Within BEEF-vdW, Ti4PtAg [P4/mmm] is found to have a conventional cell volume of 102.0 Å³ and a number of atoms in the cell of 6.
Within DFT (PBEsol), Ta3HfO8 (tantalum hafnium oxide) [I4/mmm, #139] is found to have a volume of the conventional unit cell (Z = 2) of 246.2 Å³ and a volume per atom of 10.26 Å³.
CaMgSi [Pnma] was studied in rev-vdW-DF2, where its cell volume (12 atoms) equals 270.1 Å³.
Hg4Cd4TeS3Se4 [R3m, #160] was studied in DFT (PBEsol), where its volume of the unit cell (hexagonal axes) equals 1342 Å³ and its number of formula units Z equals 3.
Within DFT (r2SCAN), La3S4 (lanthanum sulfide) [I-43d, #220] is found to have a cell volume of 671.4 Å³ and a number of formula units Z of 4.
NbWAlC (niobium tungsten aluminum carbide) [P63mc, #186] was studied in MACE-MPA-0 (machine-learned potential), where its volume of the conventional unit cell (8 atoms) equals 110.5 Å³ and its volume per atom equals 13.81 Å³.
Ni3In intermetallic [I4/mmm, #139] was studied in DFT (r2SCAN), where its volume of the conventional unit cell (Z = 2) equals 100.8 Å³.
Within r²SCAN+U, FeLiSiO4 [I-4, #82] is found to have a cell volume V (14 atoms) of 170.5 Å³.
Gd2NiSi3 (gadolinium nickel silicide) [C2221, #20] was studied in DFT (r2SCAN), where its cell volume equals 449.3 Å³ and its number of formula units Z equals 4.
Within N12, Ni2CuIn intermetallic [I4/mmm, #139] is found to have a volume of the unit cell of 103.1 Å³ and a number of atoms in the cell of 8.
Within hybrid DFT (HSE06), YSeO3F [P21/m, #11] is found to have a volume of the conventional unit cell (12 atoms) of 201.3 Å³ and a volume per atom of 16.78 Å³.
Within HSE06+D3, Cs3Cu2I5 (cesium copper iodide) [Pnma, #62] is found to have a unit-cell volume of 1593 Å³ and a number of atoms in the cell of 40.
Within DFT (r2SCAN), W2TaKSi6N12 [P-62m, #189] is found to have a cell volume V (22 atoms) of 264.9 Å³.
Within PET-OMat-S (machine-learned potential), Nb4NiPdS8 (niobium nickel palladium sulfide) [P-1, #2] is found to have a conventional cell volume of 240.7 Å³ and a number of atoms in the cell of 14.
B2 titanium aluminide was studied in DFT (PBEsol), where its volume of the conventional unit cell equals 31.42 Å³ and its number of formula units Z equals 1.
Au2InAsSe4 [I-4] was studied in PET-OMat-S (machine-learned potential), where its unit cell volume (16 atoms) equals 455.2 Å³ and its volume per atom equals 28.45 Å³.
Ba3SiI2 [Fddd, #70] was studied in DFT (r2SCAN), where its unit cell volume (Z = 16) equals 4283 Å³.
Within r²SCAN+D3(BJ), In2Te3 [P-3m1] is found to have a volume of the unit cell (5 atoms) of 157.6 Å³ and a volume per atom of 31.52 Å³.
LaBiSc2O6 (lanthanum bismuth scandium oxide) [R3, #146] was studied in DFT (LDA), where its unit-cell volume (hexagonal axes, Z = 3) equals 389.4 Å³ and its volume per atom equals 12.98 Å³.
Within DFT (r2SCAN), LaPd2Ga [R-3m] is found to have a volume of the unit cell (hexagonal axes) of 248.8 Å³, a number of atoms in the cell of 12 and a volume per atom of 20.73 Å³.
Within DFT (PBEsol), PtNi3 intermetallic [Cmmm, #65] is found to have a volume of the conventional unit cell (Z = 2) of 94.09 Å³.
AlBN2 [Cm, #8] was studied in DFT (PBEsol), where its conventional cell volume (Z = 2) equals 71.92 Å³.
Within DFT (PBE), HgCdSSe [P3m1, #156] is found to have a volume of the unit cell of 113.7 Å³ and a number of formula units Z of 1.
MnPt2Cu intermetallic [I4/mmm, #139] was studied in DFT (r2SCAN), where its cell volume V (Z = 2) equals 112.6 Å³ and its volume per atom equals 14.08 Å³.